r²SCAN run on ordered Sr0.75Ca0.25O (Cmmm) finished: conventional cell volume = 261.3 Å³, number of atoms in the cell = 16
MACE-MPA-0 (machine-learned potential) run on GeTiO4 (Pmn21) finished: cell volume = 122.6 Å³, number of formula units Z = 2
MS0 run on chalcopyrite BeSiN2 finished: conventional cell volume = 132.8 Å³, number of formula units Z = 4
r²SCAN run on Sr4AgHgSnSb (P4/mmm) finished: volume of the conventional unit cell (8 atoms) = 254.5 Å³
r²SCAN run on Ta2WNbP4 (P-6m2) finished: cell volume V (8 atoms) = 123.8 Å³, volume per atom = 15.48 Å³
SevenNet-0+D3(BJ) (machine-learned potential) run on B2S2O9 (C2) finished: conventional cell volume = 283.0 Å³, number of formula units Z = 2
PET-OMat-S (machine-learned potential) run on Hf2GaBi3 (P-4m2) finished: cell volume V (6 atoms) = 148.0 Å³, volume per atom = 24.67 Å³
SevenNet-0 (machine-learned potential) run on Pb6SnSe7 (R-3) finished: unit cell volume (hexagonal axes) = 1252 Å³, number of atoms in the cell = 42
SevenNet-0 (machine-learned potential) run on TaRuCuPt (Pmmm) (remark: doubtful: it relaxed to a cell whose proportions differ from the given one's by over 8%) finished: cell volume = 59.35 Å³, number of formula units Z = 1, volume per atom = 14.84 Å³
r²SCAN run on Cs4IrO4 (C2/m) finished: cell volume V (18 atoms) = 446.8 Å³, volume per atom = 24.82 Å³
r2SCAN+D3(BJ)-ATM run on VPd5Si (P4/mmm) finished: unit cell volume = 103.1 Å³, number of formula units Z = 1
r²SCAN run on Mg12Ga6Al (R-3) finished: unit cell volume (hexagonal axes) = 1120 Å³, number of atoms in the cell = 57, volume per atom = 19.65 Å³